Computed values

Q: What does r2SCAN give for cubic V6CoAl [Pm-3]?
A: The CIE 1976 lightness is 85, the CIELAB a* is 1, the b* is 2 and the colour coordinate C* (CIELAB) is 2.

Q: What does r2SCAN give for orthorhombic Ti5CN4 [Immm]?
A: The CIE 1976 lightness is 63, the CIELAB a* is 29, the b* is 11 and the colour coordinate C* (CIELAB) is 31.

Q: What does r2SCAN give for tetragonal MgIn5Ga2 [I4/mmm]?
A: The CIE 1976 lightness is 96, the CIELAB a* is -1, the b* is -1 and the colour coordinate C* (CIELAB) is 1.

Q: What does r2SCAN give for tetragonal Ni8Sb [I4/mmm]?
A: The CIE 1976 lightness is 84, the CIELAB a* is -1, the b* is 5 and the colour coordinate C* (CIELAB) is 5.